Simulation summary

r2SCAN+rVV10 with HSE06 band edges predicts that N replacing O in L-antimony(III) oxyfluoride has a unpaired electrons (charge +3) of 0.00, a unpaired electrons (charge 0) of 1 and a unpaired electrons (charge -1) of 0.00.

r2SCAN+rVV10 with HSE06 band edges predicts that Nb replacing Hf in CsAgHfTe$_{3}$ in No. 11 has a unpaired electrons (charge 0) of 1 and a unpaired electrons (charge -1) of 2.

r2SCAN with HSE06 band edges predicts that an O self-interstitial in Mg$_{2}$Ge$_{3}$O$_{8}$ in No. 12 has a unpaired electrons (charge +2) of 0.00, a unpaired electrons (charge 0) of 0.00, a unpaired electrons (charge -1) of 1 and a unpaired electrons (charge -2) of 0.00.

r2SCAN with HSE06 band edges predicts that N replacing S in sulvanite-type copper tantalum sulfide (remark: further charges may be stable) has a unpaired electrons (charge 0) of 1 and a unpaired electrons (charge -1) of 0.00.

r2SCAN with HSE06 band edges predicts that a Zn-site vacancy in Cu$_{2}$ZnSiSe$_{2}$S$_{2}$ in No. 5 (remark: further charges may be stable) has a unpaired electrons (charge -1) of 1 and a unpaired electrons (charge -2) of 0.00.

r2SCAN+rVV10 with HSE06 band edges predicts that In vacancy in AgCuInGaTe4 in I-4 has a unpaired electrons (charge -2) of 1 and a unpaired electrons (charge -3) of 0.00.

r2SCAN with HSE06 band edges gives an O self-interstitial in CaSc$_{2}$O$_{4}$ (calcium scandate) in No. 227 (remark: further charges may be stable) a unpaired electrons (charge +1) of 1, a unpaired electrons (charge 0) of 0.00 and a unpaired electrons (charge -2) of 0.00.

r2SCAN with HSE06 band edges gives antisite Zn on the Ga sublattice in stannite-type CuZn$_{2}$GaS$_{4}$ a unpaired electrons (charge 0) of 1 and a unpaired electrons (charge -1) of 0.00.

r2SCAN with HSE06 band edges predicts that Co on As's site in KCu4AsS4 in P21 (remark: further charges may be stable) has a unpaired electrons (charge -1) of 3 and a unpaired electrons (charge -2) of 2.

r2SCAN with HSE06 band edges predicts that Ti replacing Si in spinel silicon nitride (8a site at (0.12, 0.12, 0.12)) has a unpaired electrons (charge 0) of 0.00 and a unpaired electrons (charge -1) of 1.

r2SCAN with HSE06 band edges gives Cr on Li's site in Li8PbO6 in R-3 (site 18f at 0.02 0.37 0.88) (remark: further charges may be stable) a unpaired electrons (charge +4) of 1, a unpaired electrons (charge +3) of 2, a unpaired electrons (charge +1) of 2, a unpaired electrons (charge 0) of 3, a unpaired electrons (charge -1) of 2 and a unpaired electrons (charge -3) of 2.

r2SCAN with HSE06 band edges predicts that Zr replacing Y in YSi$_{3}$N$_{5}$ in No. 19 has a unpaired electrons (charge +1) of 0.00, a unpaired electrons (charge 0) of 1, a unpaired electrons (charge -1) of 2 and a unpaired electrons (charge -2) of 1.